Simulation summary

r2SCAN+rVV10 predicts that glassy ZrHfAlOxNy (Zr:Hf:Al = 69:24:7, O:N = 50:50) (remark: a learned potential made the glass; this method failed its lab check; its conductivities tend to be low) has a Allen-Feldman thermal conductivity (100 K) of 0.428 W/(m K), a Allen-Feldman thermal conductivity (150 K) of 0.603 W/(m K), a Allen-Feldman thermal conductivity (200 K) of 0.733 W/(m K), a Allen-Feldman thermal conductivity (250 K) of 0.826 W/(m K), a Allen-Feldman thermal conductivity (400 K) of 0.976 W/(m K) and a Allen-Feldman thermal conductivity (500 K) of 1.02 W/(m K).
r2SCAN+rVV10 predicts that amorphous Si73H27 at 2.068 g/cm³ (remark: a learned potential made the glass; this method failed its lab check; its conductivities tend to be low) has a Allen-Feldman thermal conductivity (100 K) of 0.340 W/(m K), a Allen-Feldman thermal conductivity (150 K) of 0.436 W/(m K), a Allen-Feldman thermal conductivity (200 K) of 0.493 W/(m K), a Allen-Feldman thermal conductivity (250 K) of 0.529 W/(m K), a Allen-Feldman thermal conductivity (400 K) of 0.577 W/(m K) and a Allen-Feldman thermal conductivity (500 K) of 0.591 W/(m K).
r2SCAN+rVV10 predicts that glassy B–C–H (11 at.% B, 40 at.% C and 49 at.% H, 1.324 g/cc) (remark: a learned potential made the glass; this method failed its lab check; its conductivities tend to be low) has a Allen-Feldman thermal conductivity (600 K) of 0.732 W/(m K).
r2SCAN+rVV10 predicts that glassy Ge–Te (10 at.% Ge and 90 at.% Te) (remark: a learned potential made the glass; this method failed its lab check; its conductivities tend to be low) has a Allen-Feldman thermal conductivity (100 K) of 0.125 W/(m K), a Allen-Feldman thermal conductivity (150 K) of 0.129 W/(m K), a Allen-Feldman thermal conductivity (200 K) of 0.130 W/(m K), a Allen-Feldman thermal conductivity (250 K) of 0.131 W/(m K), a Allen-Feldman thermal conductivity (400 K) of 0.132 W/(m K) and a Allen-Feldman thermal conductivity (500 K) of 0.132 W/(m K).
r2SCAN+rVV10 gives glassy Al0.56Zr0.26Hf0.18O1.72 (remark: a learned potential made the glass; this method failed its lab check; its conductivities tend to be low) a Allen-Feldman thermal conductivity (600 K) of 1.25 W/(m K).
r2SCAN+rVV10 gives amorphous Si36Al32Ti25P7 oxide (remark: a learned potential made the glass; this method failed its lab check; its conductivities tend to be low) a Allen-Feldman thermal conductivity (600 K) of 1.17 W/(m K).
r2SCAN+rVV10 gives glassy Mg0.5Si0.5O1.5 (remark: a learned potential made the glass; this method failed its lab check; its conductivities tend to be low) a Allen-Feldman thermal conductivity (100 K) of 0.507 W/(m K), a Allen-Feldman thermal conductivity (150 K) of 0.734 W/(m K), a Allen-Feldman thermal conductivity (200 K) of 0.889 W/(m K), a Allen-Feldman thermal conductivity (250 K) of 0.996 W/(m K), a Allen-Feldman thermal conductivity (400 K) of 1.17 W/(m K) and a Allen-Feldman thermal conductivity (500 K) of 1.23 W/(m K).
r2SCAN+rVV10 predicts that amorphous Ta60Hf40 oxide (remark: a learned potential made the glass; this method failed its lab check; its conductivities tend to be low) has a Allen-Feldman thermal conductivity (100 K) of 0.375 W/(m K), a Allen-Feldman thermal conductivity (150 K) of 0.508 W/(m K), a Allen-Feldman thermal conductivity (200 K) of 0.609 W/(m K), a Allen-Feldman thermal conductivity (250 K) of 0.685 W/(m K), a Allen-Feldman thermal conductivity (400 K) of 0.814 W/(m K) and a Allen-Feldman thermal conductivity (500 K) of 0.857 W/(m K).
r2SCAN+rVV10 gives glassy Sn0.51Ga0.49O1.755 (remark: a learned potential made the glass; this method failed its lab check; its conductivities tend to be low) a Allen-Feldman thermal conductivity (600 K) of 0.984 W/(m K).
r2SCAN+rVV10 gives glassy Hf0.49Ti0.23Zr0.16Sc0.12O1.94 (remark: a learned potential made the glass; this method failed its lab check; its conductivities tend to be low) a Allen-Feldman thermal conductivity (100 K) of 0.410 W/(m K), a Allen-Feldman thermal conductivity (150 K) of 0.589 W/(m K), a Allen-Feldman thermal conductivity (200 K) of 0.725 W/(m K), a Allen-Feldman thermal conductivity (250 K) of 0.824 W/(m K), a Allen-Feldman thermal conductivity (400 K) of 0.985 W/(m K) and a Allen-Feldman thermal conductivity (500 K) of 1.04 W/(m K).
r2SCAN+rVV10 gives amorphous Zr46Sc22Hf18Al14 oxide (remark: a learned potential made the glass; this method failed its lab check; its conductivities tend to be low) a Allen-Feldman thermal conductivity (100 K) of 0.448 W/(m K), a Allen-Feldman thermal conductivity (150 K) of 0.655 W/(m K), a Allen-Feldman thermal conductivity (200 K) of 0.805 W/(m K), a Allen-Feldman thermal conductivity (250 K) of 0.911 W/(m K), a Allen-Feldman thermal conductivity (400 K) of 1.08 W/(m K) and a Allen-Feldman thermal conductivity (500 K) of 1.13 W/(m K).
r2SCAN+rVV10 gives amorphous Si45Te55 (remark: a learned potential made the glass; this method failed its lab check; its conductivities tend to be low) a Allen-Feldman thermal conductivity (100 K) of 0.113 W/(m K), a Allen-Feldman thermal conductivity (150 K) of 0.122 W/(m K), a Allen-Feldman thermal conductivity (200 K) of 0.126 W/(m K), a Allen-Feldman thermal conductivity (250 K) of 0.129 W/(m K), a Allen-Feldman thermal conductivity (400 K) of 0.133 W/(m K) and a Allen-Feldman thermal conductivity (500 K) of 0.134 W/(m K).